DFT results

| crystal | symmetry | system | method | result |
|---|---|---|---|---|
| Ba₂Ag₃In₂ | Cmcm, No. 63 | - | r2SCAN | interband ε2 (0.5 eV) 56; interband ε2 (0.75 eV) 37; interband ε2 (1 eV) 30; interband ε2 (1.25 eV) 21; interband ε2 (1.5 eV) 18; interband ε2 (2 eV) 17 |
| Pd5CdP | P4/mmm | (100) surface, ending in half a plane of Pd2Cd over Pd3P | r2SCAN | outer atoms move out from slab middle (Pd) -0.17 Å; outer atoms move out from slab middle (Cd) -0.06 Å |
| CsMgH3 | R-3m | interstitial Cu | r2SCAN with HSE06 band edges | transition level above valence band (+3/+1) 0.41 eV; transition level below conduction band (+3/+1) 3.26 eV; transition level above valence band (+1/0) 3.46 eV; transition level below conduction band (+1/0) 0.22 eV |
| SrIn₃Ga₂ | Immm, No. 71 | - | r2SCAN | field gradient Vzz (Sr) 1.74 ×10²¹ V/m²; field gradient's asymmetry (Sr) 0.89; quadrupole coupling size (Sr) 12.8 MHz; highest NQR line (Sr) 1.99 MHz |
| Al₂SiS | I4̄2d, No. 122 | (110) slab, 3.9 Å film | HISS | surface electron affinity 3.53 eV |
| XeTe4O4F20 | P-1 | - | r2SCAN+rVV10 | mean Bader basin volume (Xe) 19.6 Å³; mean Bader basin volume (Te) 7.8 Å³; mean Bader basin volume (O) 14.5 Å³; mean Bader basin volume (F) 15.3 Å³ |
| SrZrN2 | R-3m | - | r2SCAN | lattice thermal conductivity in its best direction at 300 K by the Boltzmann equation in r2SCAN 4.86 W/(m K) |
| SrCaRh₂O₂ | P4̄m2, No. 115 | 1 + 1 superlattice | r2SCAN | formation energy -1.40 eV per atom |
| MgCdSe₂ | Pmc2₁, No. 26 | neutral Se vacancy (VSe) (site 1 of 2), 32-atom cell | PBEsol | mean outward shift of the defect site's first shell of neighbours -0.267 Å; largest shift of a host atom 0.718 Å |
| Cs₃TlTe₂O₈ | P3̄m1, No. 164 | - | r2SCAN | electrons per atom (filled shells, Cs 5p) 5.9; band centre from the valence band top (filled shells, Cs 5p) -6.22 eV; electrons per atom (filled shells, Tl 6s) 1.8; band centre from the valence band top (filled shells, Tl 6s) -2.12 eV; electrons per atom (filled shells, Tl 6p) 0.5; band centre from the valence band top (filled shells, Tl 6p) -3.61 eV |
| fergusonite TmNbO₄ | - | holes in the valence band | HSE06 | highest power factor over relaxation time (300 K) 9.4 ×10¹⁰ W/(m K² s); highest power factor over relaxation time (600 K) 26 ×10¹⁰ W/(m K² s); highest power factor over relaxation time (900 K) 35 ×10¹⁰ W/(m K² s) |
| Ba3Y2Cu2PtO10 | C2/m | at 300 K | r2SCAN | lattice thermal conductivity within one 100 nm grain (a) 2.6 W/(m K); lattice thermal conductivity within one 100 nm grain (b) 3.0 W/(m K); lattice thermal conductivity within one 100 nm grain (c) 2.7 W/(m K) |